Computed values

Within r2SCAN, CoNiPdPt (space group I-4m2, no. 119) is found to have an elastic constant (C11) of 295 GPa, an elastic constant (C12) of 136 GPa, an elastic constant (C13) of 181 GPa, an elastic constant (C33) of 266 GPa, an elastic constant (C44) of 125 GPa and an elastic constant (C66) of 84.9 GPa. Within HSE06, BaCaF4 (space group I41/amd) is found to have a lowest optical phonon at the zone centre (negative if imaginary) of 20.81 cm⁻¹. Within r2SCAN+U, SrVMoO6 (space group P1, no. 1) is found to have an electron density of states mass of 8.6 m_e, an effective density of conduction states at 300 K of 6.3e+20 per cm³, a distance to the next conduction band of its spin of 0.21 eV, a distance to the conduction bottom of the other spin of 0.24 eV, a hole mass of 16 m_e and a hole density of states mass of 10 m_e. Fe5O8 (space group C2/m, no. 12) was studied in r2SCAN+U and HSE06, where its highest polar longitudinal frequency equals 767 cm-1.